[r2SCAN] Gd2 O9 W2 [Pbcn]: b-axis hole mass m_h,b = 1.1 m_0, hole effective mass along c = 5.4 m_0
[r2SCAN] Fe1 Pt1 Sb2 Zr2 [I-42d]: m* of holes parallel to the (001) plane = 1.2 m_0, hole effective mass along c = 6.5 m_0
[r2SCAN+rVV10] Br8 Li2 Pa1 Rb1 [C2/m]: b-axis hole mass m_h,b = 2.1 m_0, m*_h,a = 2.1 m_0
[r2SCAN] Ca2 K1 Np1 O6 [R3]: m* of holes parallel to the (001) plane = 4.8 m_0, hole effective mass along c = 4.9 m_0
[r2SCAN+rVV10] C8H10N6O5 [P21]: hole eff. mass (12° from [101]) = 3.2 m_0, b-axis hole mass m_h,b = 7.0 m_0, hole eff. mass (8° from [10−1]) = 18 m_0
[r2SCAN] La1 Na2 Np1 O6 [P21/c]: valence-band hole effective mass at an angle of 4° to the reciprocal axis a* = 3.2 m_0, valence-band hole effective mass at an angle of 4° to c = 4.7 m_0, b-axis hole mass m_h,b = 6.0 m_0
[r2SCAN] P3 Tm1 Zn3 [P63/mmc]: m* of holes parallel to the (001) plane = 0.36 m_0, hole effective mass along c = 0.79 m_0
[r2SCAN] Cu3 S2 Tl1 [C2/m]: b-axis hole mass m_h,b = 0.26 m_0, hole effective mass along c = 4.5 m_0, effective mass of holes normal to the (100) plane = 28 m_0
[r2SCAN] Pm2UO6 [Immm]: m*_h,a = 1.1 m_0, b-axis hole mass m_h,b = 2.0 m_0, hole effective mass along c = 2.5 m_0
[r2SCAN+rVV10] RbLuCdSe3 [Cmcm]: m*_h,a = 0.31 m_0, hole effective mass along c = 1.4 m_0, b-axis hole mass m_h,b = 3.2 m_0
[r2SCAN+rVV10] C20H15N3O2 [P-1]: effective hole mass at 12 degrees from the direction perpendicular to the a–c plane = 2.0 m_0, hole effective mass m_h* at 13° from the (001) normal = 3.9 m_0, valence-band hole effective mass at an angle of 10° to a = 12 m_0
[r2SCAN+U] cobalt(II) fluoride (CoF2) [Pbcn]: b-axis hole mass m_h,b = 4.1 m_0, m*_h,a = 8.6 m_0, hole effective mass along c = 14 m_0
[r2SCAN] Ag2CdSiSe2S2 [C2]: b-axis hole mass m_h,b = 0.71 m_0, hole effective mass along c = 0.75 m_0, effective mass of holes normal to the (100) plane = 10 m_0
[r2SCAN+rVV10] As2 Au1 Cs4 Cu1 [C2/m]: b-axis hole mass m_h,b = 0.88 m_0, valence-band hole effective mass at an angle of 4° to c = 1.4 m_0, valence-band hole effective mass at an angle of 4° to the reciprocal axis a* = 4.1 m_0
[r2SCAN] Cu1 O4 Tc1 [Cmcm]: hole effective mass along c = 0.92 m_0, m*_h,a = 1.9 m_0, b-axis hole mass m_h,b = 7.2 m_0
[r2SCAN] Cu2 In1 S4 V1 [Ama2]: hole effective mass along c = 1.9 m_0, m*_h,a = 1.9 m_0, b-axis hole mass m_h,b = 6.8 m_0
[r2SCAN+rVV10] Cl1 Cs1 H1 I1 [Pm]: b-axis hole mass m_h,b = 0.71 m_0, m*_h,a = 2.9 m_0
[r2SCAN+rVV10] C12H20N2O2 [P-1]: valence-band hole effective mass at an angle of 9° to a = 1.7 m_0, effective hole mass at 12 degrees from the direction perpendicular to the a–c plane = 4.5 m_0
[r2SCAN] K2Zn3SiAs4 [C222]: hole effective mass along c = 0.42 m_0, m*_h,a = 0.43 m_0, b-axis hole mass m_h,b = 24 m_0
[r2SCAN+rVV10] C6H10O2S [Pnma]: m*_h,a = 4.3 m_0, hole effective mass along c = 9.6 m_0, b-axis hole mass m_h,b = 12 m_0
[r2SCAN+rVV10] C9H20N2O4 [P21]: m*_h,a = 5.7 m_0, b-axis hole mass m_h,b = 9.7 m_0
[r2SCAN+rVV10] F1 N1 Si1 [Pmn21]: hole effective mass along c = 0.59 m_0, b-axis hole mass m_h,b = 3.7 m_0, m*_h,a = 6.9 m_0
[r2SCAN+rVV10] Cs2HgBr3Cl [Immm]: b-axis hole mass m_h,b = 0.31 m_0, m*_h,a = 0.76 m_0
[r2SCAN] Ir1 O9 P3 [Cc]: valence-band hole effective mass at an angle of 9° to the reciprocal axis a* = 4.0 m_0, valence-band hole effective mass at an angle of 9° to c = 21 m_0
[r2SCAN] Ge1 N5 Nb1 Y2 [Cmc21]: hole effective mass along c = 0.62 m_0, m*_h,a = 0.81 m_0, b-axis hole mass m_h,b = 1.9 m_0
[r2SCAN+U] F5 Ni1 Pd1 Tl1 [Imma]: m*_h,a = 0.41 m_0, hole effective mass along c = 10 m_0, b-axis hole mass m_h,b = 23 m_0
[r2SCAN+rVV10] TaICl3 [Immm]: m*_h,a = 4.2 m_0, hole effective mass along c = 30 m_0
[r2SCAN+rVV10] C17H13ClFNO3 [P-1]: valence-band hole effective mass at an angle of 18° to a = 6.2 m_0, hole eff. mass (18° from [011]) = 17 m_0
[r2SCAN+rVV10] Dy1 K2 Se4 Tb1 [P2/m]: b-axis hole mass m_h,b = 0.50 m_0, m*_h,a = 0.50 m_0, effective hole mass along the ab-plane normal = 2.9 m_0
[r2SCAN] LBO (lithium triborate) [Pna21]: hole effective mass along c = 3.7 m_0, m*_h,a = 4.6 m_0, b-axis hole mass m_h,b = 11 m_0
[r2SCAN] Li1 O5 P1 Te1 [P-1]: hole mass m_h at 11° off the b-axis = 1.1 m_0, valence-band hole effective mass at an angle of 12° to c = 1.7 m_0, valence-band hole effective mass at an angle of 13° to the reciprocal axis a* = 8.2 m_0
[r2SCAN] Np1 S6 Sc3 [P21/m]: b-axis hole mass m_h,b = 0.58 m_0, hole effective mass m_h* at 18° from the (001) normal = 7.8 m_0, valence-band hole effective mass at an angle of 18° to a = 21 m_0